DFT results

trigonal Tl₂MgNiAl₁₀F₃₆ (No. 156), (112̄0) facet by r2SCAN => surface ionisation energy 7.62 eV
tetragonal Mg₅Y₃ (No. 139), lattice parameters set to Mg₅Sc₃ values by r2SCAN => density of electronic states g(E) within roughly 0.2 eV on either side of the Fermi level 0.673 states/eV per atom
PbHgS2 (I-42d) by PBEsol => E_form -0.21 eV per atom
tetragonal LaVO₄, conduction-band electrons by HSE06+SOC => Seebeck coefficient (1e+18 cm⁻³ doping, 900 K) -654 μV K⁻¹, Seebeck coefficient (1e+19 cm⁻³ doping, 900 K) -456 μV K⁻¹, Seebeck coefficient (1e+20 cm⁻³ doping, 900 K) -262 μV K⁻¹, Seebeck coefficient (1e+21 cm⁻³ doping, 900 K) -98 μV K⁻¹
Cu8Ge (I4/mmm) by r2SCAN, from the optical spectrum => conduction-electron plasma energy 7.22 eV
C4H4CuIN2S (P-1) by r2SCAN+rVV10 => mean net atomic charge of Cu from Bader analysis 0.50 e, mean net atomic charge of C from Bader analysis 0.43 e, mean net atomic charge of N from Bader analysis -1.30 e, mean net atomic charge of H from Bader analysis 0.22 e, mean net atomic charge of S from Bader analysis 0.03 e, mean net atomic charge of I from Bader analysis -0.54 e
D024 ZrPt₃ by r2SCAN => Zr 4d partial density of states at the Fermi level per eV per Zr atom 0.072, Pt 5d partial density of states at the Fermi level per eV per Pt atom 0.068
orthorhombic Li₂(SH)(SeH) (No. 26) by r2SCAN => nearest-neighbour H–S distance 1.34 angstrom, nearest-neighbour H–Se distance 1.46 angstrom, nearest-neighbour Li–S distance 2.50 angstrom
rhombohedral Sr₇Hf(BO₃)₆ (No. 148), hafnium-on-strontium antisite, at (0, 0, 0) on Wyckoff site 3a, growth optimized to form this defect by r2SCAN with HSE06 band edges => formation energy (charge +2, Fermi level at VBM) -7.06 eV, formation energy (charge 0, Fermi level at VBM) 3.42 eV
Ni₅Ge, (100) surface slab, thickness ≈ 11 Å, Co substituted for the outermost Ni by LDA => density of electronic states g(E) within roughly 0.2 eV on either side of the Fermi level 1.435 states/eV per atom, spin polarisation of the electronic states near the Fermi level -53.99 %, maximum site-projected spin moment 1.513 μB
orthorhombic ordered PbZr₀.₆Ti₀.₄O₃ (No. 35) by r2SCAN => slope of E_g versus pressure -6.4 meV/GPa, theoretical derivative of the band gap with respect to ln V 0.68 eV, theoretical slope of the minimum direct gap vs. ln(V/V_0) 2.38 eV, bulk modulus of elasticity 106 GPa
glassy SiAlOxNy (Si:Al = 62:38, O:N = 50:50) by r2SCAN+rVV10 (remark: a learned potential made the glass) => constant-volume specific heat (harmonic approximation, 100 K) 0.201 kJ/(kg K), constant-volume specific heat (harmonic approximation, 150 K) 0.361 kJ/(kg K), constant-volume specific heat (harmonic approximation, 200 K) 0.504 kJ/(kg K), constant-volume specific heat (harmonic approximation, 250 K) 0.627 kJ/(kg K), constant-volume specific heat (harmonic approximation, 300 K) 0.729 kJ/(kg K), constant-volume specific heat (harmonic approximation, 400 K) 0.880 kJ/(kg K)
tetragonal Cr₄Ru (No. 87) by PBEsol => density of electronic states g(E) within roughly 0.2 eV on either side of the Fermi level 1.152 states/eV per atom
monoclinic Bi₁₄O₁₆(SeO₄)₅ (No. 5), zirconium substitutional on bismuth, crystallographic site 4c, frac. coords. [0.03, 0.0, 0.32] by HSE06 => transition level ε(+1/−1) measured from the VBM 2.11 eV, transition level ε(+1/−1) measured down from the CBM 1.75 eV
CaFe2O4-type SrY₂O₄ by r2SCAN => average linear thermal expansion coefficient at 100 K 5.4 ×10⁻⁶ K⁻¹, average linear thermal expansion coefficient at 200 K 8.9 ×10⁻⁶ K⁻¹, average linear thermal expansion coefficient at 300 K 10.3 ×10⁻⁶ K⁻¹, average linear thermal expansion coefficient at 400 K 10.9 ×10⁻⁶ K⁻¹, average linear thermal expansion coefficient at 500 K 11.3 ×10⁻⁶ K⁻¹, average linear thermal expansion coefficient at 700 K 11.6 ×10⁻⁶ K⁻¹; vs experiment: linear thermal expansion coefficient = 10.7 10⁻⁶/K (CaFe2O4 type, orthorhombic, ceramic, 300 to 1773 K, differential dilatometer)
Ca7Ge3N2 (I4/mmm) by r2SCAN => E_form -0.75 eV per atom